First-principles data

non-crystalline Ta0.2857O0.7143, Fe-for-Ta substitution (Fe_{Ta}), site-averaged | HSE (remark: this method missed its lab check; a learned potential made the glass; often inside a band) | vertical charge transition level above the VBM, charge -2 to -3: 4.77 eV | unrelaxed charge transition level, energy below E_CBM, -2 → -3 in the -2 geometry: 0.12 eV